1. La2PbHfO6 (R-3): SevenNet-0 (machine-learned potential) volume of the conventional unit cell (hexagonal axes) 495.0 Å³, number of atoms in the cell 30
2. Ca8Au3As2 (Cmmm): r2SCAN meta-GGA volume of the conventional unit cell (26 atoms) 727.0 Å³
3. RbCd2BO3F2 (R32): DFT (PBE) volume of the conventional unit cell (hexagonal axes, Z = 3) 586.6 Å³
4. ZrCoSi$_{3}$ (Cmmm, #65): r2SCAN meta-GGA volume of the conventional unit cell 297.0 Å³, number of atoms in the cell 20, volume per atom 14.85 Å³
5. Mo$_{2}$CAl (P-6m2, #187): DFT (PBE) volume of the conventional unit cell (4 atoms) 52.72 Å³
6. Al$_{2}$TaC$_{3}$ (P-3m1, #164): MACE-MPA-0 (machine-learned potential) volume of the conventional unit cell (Z = 1) 62.59 Å³
7. LaLuAs (I4/mmm, #139): r2SCAN+rVV10 volume of the conventional unit cell 314.0 Å³, number of atoms in the cell 12
8. Zr$_{2}$TeO$_{6}$ (P2$_{1}$/c, #14): r2SCAN meta-GGA volume of the conventional unit cell 458.6 Å³, number of atoms in the cell 36
9. Sr4CaS5 (I4/mmm): DFT (PBEsol) volume of the conventional unit cell 518.0 Å³, number of formula units Z 2
10. ordered Mo$_{0.5}$W$_{0.5}$O$_{3}$ (P4/mmm, #123): DFT (PBEsol) volume of the conventional unit cell 109.2 Å³, number of atoms in the cell 8
11. TiPd$_{4}$ (I4/m, #87): MEAM (force field) volume of the conventional unit cell 148.7 Å³, number of atoms in the cell 10, volume per atom 14.87 Å³
12. BaNdMgTaO$_{6}$ (P2$_{1}$, #4): r2SCAN meta-GGA volume of the conventional unit cell (20 atoms) 260.6 Å³
13. Mn$_{4}$BSb$_{2}$ (I4/mcm, #140): r2SCAN meta-GGA volume of the conventional unit cell 440.4 Å³, number of atoms in the cell 28, volume per atom 15.73 Å³
14. Fe$_{2}$Co$_{2}$Pd (R3m, #160): EAM (force field) volume of the conventional unit cell (hexagonal axes, 15 atoms) 184.0 Å³, volume per atom 12.27 Å³
15. zinc-blende GaN (F-43m, #216): AM05 volume of the conventional unit cell (8 atoms) 91.28 Å³
16. Be$_{5}$MgS$_{4}$Te$_{2}$ (P3m1, #156): DFT (PBEsol) volume of the conventional unit cell 216.9 Å³, number of formula units Z 1, volume per atom 18.08 Å³